First-principles data

- Cu1 La1 Te2 (P2<sub>1</sub>/c): r2SCAN+rVV10 electron effective mass at 13° from [101] 0.35 m_e, m<sub>e</sub>*[010] 0.45 m_e, electron effective mass at 16° from [10−1] 1.4 m_e
- Cd1 K4 P2 (R-3m): r2SCAN+rVV10 in-plane electron effective mass m*<sub>ab</sub> 0.33 m_e, effective mass of electrons along the crystallographic c axis 0.25 m_e
- USn2S4 (Pbam): r2SCAN+rVV10 effective mass of electrons along the crystallographic c axis 2.9 m_e, m<sub>e</sub>*[010] 5.7 m_e, electron effective mass m<sub>e</sub>* along the a direction 5.9 m_e
- C<sub>10</sub>H<sub>18</sub>N<sub>4</sub>O<sub>4</sub>S<sub>3</sub> (P-1): r2SCAN+rVV10 effective electron mass at 2° to the a direction 1.7 m_e, m<sub>e</sub>*[010] 5.7 m_e, out-of-plane (⊥ ab) electron effective mass m* 40 m_e
- KV2SbO8 (C2/m): DFT-r2SCAN m<sub>e</sub>*[010] 1.0 m_e, electron effective mass m<sub>e</sub>* along the a direction 7.6 m_e
- C<sub>10</sub>H<sub>12</sub>N<sub>2</sub>O<sub>5</sub>S (P2<sub>1</sub>): r2SCAN+rVV10 effective mass of electrons along the crystallographic c axis 2.1 m_e, m<sub>e</sub>*[010] 2.4 m_e, electron effective mass perpendicular to the bc plane 30 m_e
- Ca1 Cl6 Ge1 Li2 (C2/c): r2SCAN+rVV10 [10−1]-direction electron mass 1.0 m_e, m<sub>e</sub>*[010] 7.7 m_e, effective electron mass at 26° to the ab-plane normal 8.3 m_e
- Pa1 Rb2 S4 Sr1 (P2/m): r2SCAN+rVV10 electron effective mass at 2° from [101] 2.6 m_e, m<sub>e</sub>*[010] 4.6 m_e, electron effective mass at 3° from [10−1] 11 m_e